compound & symmetry & theory & energy above the ground-state hull [meV atom⁻¹] & energy of cohesion [eV atom⁻¹] & DOS(EF) [per eV per atom] & γ_band [mJ/(mol K²)] & D_calc [g cm⁻³] & formation energy per atom including spin-orbit coupling [eV atom⁻¹] \\
\hline
Mg2RhPt5 & Pbam & DFT-r2SCAN & 15 & 5.23 & 0.88 & 16.48 & 15.58 & -0.545 \\